First-principles data

Q: What does MACE-MPA-0 (machine-learned potential) give for NpCo$_2$Si$_2$ (#139) (remark: not the ground state)?
A: The elastic constant C44 is 67.35 GPa, the Poisson's ratio (Hill average) is 0.281, the longitudinal speed of sound in a polycrystal is 4.555 km/s, the transverse speed of sound in a polycrystal is 2.515 km/s and the elastic Debye temperature is 338.6 K.

Task: estimate the r2SCAN result for cobalt antimony sulfide (#61) (temperature: 900, carriers: electrons, doping: 19).
Answer: longitudinal modulus, as AMSET was given it 243 GPa

Q: What does r2SCAN give for SmMnSbO (#129) (at a temperature of 300 K)?
A: The median speed (heat carriers along the best direction) is 1.4 km/s and the median lifetime (heat carriers along the best direction) is 10 ps.

Task: estimate the r2SCAN result for monoclinic red prussiate of potash (#14).
Answer: field gradient Vzz (Fe) 11.8 ×10²¹ V/m² and field gradient's asymmetry (Fe) 0.28

Q: What does r2SCAN give for Ta2MnAl3 (P63/mmc)?
A: The bulk modulus is 161 GPa.

Q: What does HSE06 give for Li$_6$Ba$_8$Ca$_2$NF$_{23}$ (#139)?
A: The theoretical band gap is 3.5 eV.

Q: What does r2SCAN give for the Bi$_3$Rh$_3$O$_{11}$(0 1 0) surface (#31)?
A: The work function is 5.7 eV.

Q: What does PET-OMat-S (machine-learned potential) give for CsAcSeTe (#160) (-1.6% uniaxial strain parallel to [0001]) (remark: without LO-TO splitting)?
A: The highest zone-center phonon is 124 cm-1.

Task: estimate the r2SCAN result for NiRh$_6$Pt (#123).
Answer: sizes of spin moments (with spin-orbit coupling, Ni) 1.04 μB, sizes of spin moments (with spin-orbit coupling, Pt) 0.21 μB and net spin moment (with spin-orbit coupling) 3.44 μB per formula unit

When Ag3SbS3 (R3c) is measured, the refractive index is 3.1 (pyrargyrite, at 589 nm) and the size of the birefringence is 0.203 (pyrargyrite, at 589 nm).
Q: What does r2SCAN give for pyrargyrite (silver thioantimonite) (#161)?
A: The electronic permittivity is 7.90, the refractive index is 2.81, the birefringence is 0.190, the reflectance below the gap is 0.226, the electronic polarisability is 26.6 Å³ per formula unit and the highest polar longitudinal frequency is 330 cm-1.

Task: estimate the r2SCAN result for the O 1s XPS peak of monoclinic lanthanum oxyorthosilicate (reference: IrO2, in space group 136).
Answer: binding energy from the valence band top 528.00 eV, binding energy shift -2.00 eV, initial state part of the shift -3.96 eV and screening part of the shift 1.95 eV

Task: estimate the PBEsol result for Al$_2$S$_2$Se (#109).
Answer: static dielectric constant 7

Task: estimate the r²SCAN + SOC result for La$_2$PdO$_4$ (#64).
Answer: r2SCAN gap with the coupling 0.34 eV

Task: estimate the HISS result for Nb$_3$Mo$_3$PtAl (#25).
Answer: density of states within about 0.2 eV of the Fermi level 0.684 states/eV per atom

Q: What does rev-vdW-DF2 give for GaSnSe$_2$ (#156)?
A: The density is 5.29 g/cm³ and the states at Fermi level is 0.008 per eV per atom.

Q: What does r²SCAN+rVV10 give for melt-quenched amorphous 47Al$_2$O$_3$-27Y$_2$O$_3$-26.1SiO$_2$ (mol%) (remark: a learned potential made the glass)?
A: The Cahill-Pohl minimum thermal conductivity at 300 K is 1.2 W/(m K), the Cahill-Pohl minimum thermal conductivity at high temperature is 1.4 W/(m K), the longitudinal speed of sound is 6.55 km/s and the transverse speed of sound is 3.57 km/s.

Task: estimate the r²SCAN+rVV10 result for Y$_4$OsBr$_4$ (#15).
Answer: bulk over shear modulus 1.98, longitudinal sound speed 3.53 km/s, transverse sound speed 1.94 km/s, mean sound speed 2.16 km/s, Debye temperature 211 K and minimum lattice thermal conductivity 0.44 W/(m K)

Q: What does r2SCAN give for GaAl$_4$P$_5$ (#44)?
A: The elastic constant (C44) is 67.8 GPa, the elastic constant (C55) is 68.0 GPa and the elastic constant (C66) is 36.2 GPa.

Task: estimate the r2SCAN result for YNi3Al2 (P6/mmm).
Answer: interband ε2 (3 eV) 9.4 and interband ε2 (5 eV) 6.4

Q: What does r2SCAN give for GdCu2In (Fm-3m)?
A: The mean Bader basin volume (Gd) is 16.9 Å³, the mean Bader basin volume (Cu) is 17.2 Å³ and the mean Bader basin volume (In) is 21.6 Å³.

Task: estimate the r2SCAN result for ZrTi$_2$Ru (#123).
Answer: unscreened plasma energy of free electrons 4.39 eV, least unscreened plasma energy over polarisations 3.67 eV, lowest plasmon 9.96 eV, sunlight absorbed by an opaque piece 40 %, daylight through a 10 nm film 17 % and width of hyperbolic range 0.00 eV

Task: estimate the r2SCAN result for Mo$_3$Mn (#223).
Answer: reflectance (450 nm) 62 %, reflectance (550 nm) 64 %, reflectance (633 nm) 67 % and reflectance (650 nm) 67 %

Task: estimate the AMSET without the carriers' screening of phonons (r²SCAN's bands fitted to HSE06's, with spin-orbit coupling) result for Cd$_3$ZnSe$_4$ (#215).
Answer: share of polar phonons in the pure crystal's scattering of electrons at 600 K 96 %, ratio of the best axis's peak power factor with electrons at 600 K by AMSET to the worst axis's at that doping 1.0, peak power factor with electrons at 600 K by AMSET along the best axis 3.9 μW/(cm K²), conductivity with 10¹⁹ electrons per cm³ at 600 K by AMSET 192 S/cm and mobility with 10¹⁹ electrons per cm³ at 600 K by AMSET 120 cm²/(V s)

Q: What does r2SCAN give for Sc2PbSnO6 (R3) (+3% biaxial strain in the (0001) plane)?
A: The lowest optical phonon at the zone centre (negative if imaginary) is 74.79 cm⁻¹.

Q: What does r²SCAN + SOC give for K$_4$BeP$_2$ (#166)?
A: The undoped Seebeck coefficient (900 K) is -794 μV/K.

Task: estimate the r2SCAN result for Cu18Ga (R-3).
Answer: interband ε2 (3 eV) 6.7 and interband ε2 (5 eV) 6.5

Task: estimate the r²SCAN+rVV10 with HSE06 band edges result for R-3m KPrO2(10-14) on P21/c SrNb2O6(010) (remark: 4f levels left out).
Answer: valence offset (film less substrate) 0.472 eV and conduction offset (film less substrate) 0.986 eV

Task: estimate the PBEsol result for a neutral Hf-site vacancy (V$_{Hf}$) (next to 4 C and 2 N) in HfZrCN (#119) (vs. pure elements, 32 atoms/cell).
Answer: formation energy 6.7 eV

Task: estimate the r²SCAN+rVV10 result for Rb4Ce3BiTe8 (R-3m).
Answer: field gradient Vzz (Bi) -8.27 ×10²¹ V/m², field gradient's asymmetry (Bi) 0.00, quadrupole coupling size (Bi) 84.4 MHz and highest NQR line (Bi) 14.1 MHz

Q: What does r²SCAN+rVV10 give for cubic GaP(100) grown on tetragonal WO$_3$(001)?
A: The work of separation is 1.18 J/m², the shortest distance across is 1.91 Å and the interface dipole is -0.17 eV.

Task: estimate the HSE06 result for MgAg$_2$SiS$_4$ (#82).
Answer: theoretical band gap 2.9 eV

Q: What does r2SCAN give for HoNi4As2 (P4_2/mnm, No. 136) (remark: metallic, and in good metals electrons carry most of the heat)?
A: The electronic thermal conductivity by Wiedemann Franz at 300 K is 19 W/(m K), the bulk over shear modulus is 2.34, the longitudinal sound speed is 5.20 km/s, the transverse sound speed is 2.71 km/s, the mean sound speed is 3.04 km/s, the Debye temperature is 377 K and the minimum lattice thermal conductivity is 1.0 W/(m K).